Ca2Al2SnSi6O18(OH)2·2H2O in P21/c; r2SCAN; energy above hull 0.0 meV/atom; cohesive energy 5.65 eV/atom; density 2.89 g/cm³; formation energy with spin-orbit coupling -2.597 eV/atom [expt.: density 2.93 g/cm³ (eakerite, single crystal)]
diindium pentatelluride(I); r2SCAN+rVV10; energy above hull 0.0 meV/atom; cohesive energy 2.85 eV/atom; density 5.87 g/cm³; formation energy with spin-orbit coupling -0.301 eV/atom [expt.: In2Te5 (phase not stated): formation enthalpy -175.3 kJ/mol, or -0.2596 eV/atom (298.15 K)]
In(SO4)(OH) in C2/c; r2SCAN; energy above hull 0.0 meV/atom; cohesive energy 4.29 eV/atom; density 3.96 g/cm³
BaSb2B4O12 in C2/c; r2SCAN; energy above hull 0.0 meV/atom; cohesive energy 5.83 eV/atom; density 4.56 g/cm³; formation energy with spin-orbit coupling -2.352 eV/atom
cadmium phosphorus triselenide in C2/m; r2SCAN+rVV10; energy above hull 0.0 meV/atom; cohesive energy 3.01 eV/atom; density 5.01 g/cm³ [expt.: Cd2P2Se6 (rhombohedral, R-3): density 5.2 g/cm³ (calculated from X-ray cell)]
NiGaCrO4 (nickel gallium chromium oxide) in Imma; r2SCAN+U; energy above hull 5 meV/atom; density 5.74 g/cm³
KYP4O12 in C2/c; r2SCAN; energy above hull 0.0 meV/atom; cohesive energy 5.58 eV/atom; density 3.14 g/cm³
C16H13NO2S in Cc; r2SCAN+rVV10; energy above hull 233 meV/atom; cohesive energy 5.14 eV/atom; density 1.49 g/cm³
Ca3Ti2Si3O12 in Ia-3d; r2SCAN+U; energy above hull 0.0 meV/atom; density 3.63 g/cm³
C7H16N8O4S2 in C2; r2SCAN+rVV10; energy above hull 68 meV/atom; cohesive energy 4.41 eV/atom; density 1.65 g/cm³
FrTbO2 (francium terbium oxide) in P63/mmc; r2SCAN (remark: 4f levels left out); energy above hull 24 meV/atom; density 8.84 g/cm³; formation energy with spin-orbit coupling -2.787 eV/atom
C7H11NO8Sr in P-1; r2SCAN+rVV10; energy above hull 113 meV/atom; cohesive energy 4.84 eV/atom; density 2.12 g/cm³
RaEuCl4 in P4/mmm; r2SCAN+rVV10; energy above hull 42 meV/atom; cohesive energy 4.42 eV/atom; density 4.64 g/cm³; formation energy with spin-orbit coupling -2.857 eV/atom
CuC3N7H4 in P-1; r2SCAN+rVV10; energy above hull 400 meV/atom; cohesive energy 4.44 eV/atom; density 2.06 g/cm³
C7H7ClN2 in P-1; r2SCAN+rVV10; energy above hull 226 meV/atom; cohesive energy 4.89 eV/atom; density 1.49 g/cm³
Ba3ZnRuIrO9 in P-3m1; r2SCAN; energy above hull 5 meV/atom; cohesive energy 5.14 eV/atom; density 7.37 g/cm³; formation energy with spin-orbit coupling -2.044 eV/atom
Ca(ClO4)2·4H2O in P-1; r2SCAN+rVV10; energy above hull 30 meV/atom; cohesive energy 3.45 eV/atom; density 2.23 g/cm³ [expt.: density 2.1 g/cm³]
FrLuPo2 in R-3m; r2SCAN+rVV10; energy above hull 0.0 meV/atom; density 8.27 g/cm³; formation energy with spin-orbit coupling -1.160 eV/atom
AgCuCd2F8 in P-1; r2SCAN+U; energy above hull 31 meV/atom; density 5.88 g/cm³
K2SnSe3 (potassium tin selenide) in P-1; r2SCAN+rVV10; energy above hull 8 meV/atom; cohesive energy 3.28 eV/atom; density 3.69 g/cm³; formation energy with spin-orbit coupling -1.043 eV/atom [expt.: density 3.53 g/cm³ (triclinic, single crystal, calculated from X-ray cell)]
Ba2CoB6O12 in R-3; r2SCAN+U; energy above hull 6 meV/atom; density 4.07 g/cm³
NaNpF4 (sodium neptunium fluoride) in I41/amd; r2SCAN+U; energy above hull 29 meV/atom; density 6.31 g/cm³
PbCdIn2Cl6 (lead cadmium indium chloride) in P4mm; r2SCAN+rVV10; energy above hull 93 meV/atom; cohesive energy 2.94 eV/atom; density 4.05 g/cm³; formation energy with spin-orbit coupling -1.149 eV/atom
NpAmO3 (neptunium americium oxide) in Pnma; r2SCAN+U; energy above hull 22 meV/atom; density 11.17 g/cm³